Q: What does r2SCAN give for Ti2ZrN3 (I4/mmm)?
A: The lowest optical phonon at the zone centre (negative if imaginary) is 187.9 cm⁻¹, the mean linear thermal expansion coefficient at 300 K is 6.979 10⁻⁶/K, the mean Grüneisen parameter at 300 K is 1.859, the heat capacity at constant pressure at 300 K is 117.12 J/(mol K) and the entropy at 298.15 K is 105.84 J/(mol K).

Q: What does PET-OMAD-S (machine-learned potential) give for the strontium indium oxide Sr₃InO (Pm3̄m, no. 221)?
A: The lowest optical phonon at the zone centre (negative if imaginary) is 84.68 cm⁻¹, the mean linear thermal expansion coefficient at 300 K is 16.09 10⁻⁶/K, the mean Grüneisen parameter at 300 K is 1.415, the heat capacity at constant pressure at 300 K is 122.05 J/(mol K) and the entropy at 298.15 K is 203.80 J/(mol K).